Cs4Zn4AsP3 [Imm2] / r2SCAN / hole conductivity effective mass (directional harmonic mean) 0.209 m_0 / ω_max(Γ) of the simulation cell 329.2 cm-1 / mixing energy relative to CsZnP and CsZnAs in the P63/mmc structure 2.643 meV/atom
YPd₄CuZn₂ intermetallic [R3̄m, No. 166] / r2SCAN / average Bader volume of Y 14.5 Å³ / average Bader volume of Pd 18.9 Å³ / average Bader volume of Cu 11.3 Å³ / average Bader volume of Zn 12.7 Å³
CoPt₆Al intermetallic [P4/mmm, No. 123] / PET-OMat-S (machine-learned potential) / arithmetic mean of the Voigt and Reuss shear moduli 74.23 GPa / isotropic Young's modulus in the Voigt–Reuss–Hill (VRH) scheme 199.6 GPa / elastic modulus C11 284.3 GPa / elastic modulus C12 179.5 GPa / elastic modulus C13 178.1 GPa / elastic modulus C33 287.2 GPa
cadmium zinc selenide CdZn₃Se₄ [P4̄3m, No. 215], CB electrons / HSE06+SOC / peak τ-scaled power factor σS²/τ at 300 K 1.4 ×10¹⁰ W/(m K² s) / peak τ-scaled power factor σS²/τ at 600 K 3.9 ×10¹⁰ W/(m K² s) / peak τ-scaled power factor σS²/τ at 900 K 7.1 ×10¹⁰ W/(m K² s)
sodium dysprosium chloride Na₃DyCl₆ [P2₁/c, No. 14] / r2SCAN+rVV10 (remark: 4f levels left out) / E above hull 7 meV/atom / density ρ 3.04 g/cm^3
CeHBrCl [P6̄m2, No. 187] / r2SCAN+rVV10 shifted to the HSE06 gap / static refractive index n(0) 1.85 / ε_∞ 3.41 / real refractive index (589 nm) 1.87 / birefringence Δn at long wavelengths 0.097 / birefringence at 589 nm 0.108 / constringence 45
La₂Rh₄PtSn₃ intermetallic [P4̄m2, No. 115] / r2SCAN / plasma energy ħω_p 3.16 eV / √⟨v_F²⟩ 3.71 ×10⁵ m/s / ρ·λ 19.4 ×10⁻¹⁶ Ω m² / smallest intraband plasma frequency 1.96 eV / maximum plasma frequency 3.62 eV / ρλ along the most favorable axis 15.5 ×10⁻¹⁶ Ω m²
aluminum titanium selenide AlTi₂Se₄ [P2₁/m, No. 11] / r2SCAN+rVV10 / theoretical bandgap 0.00 eV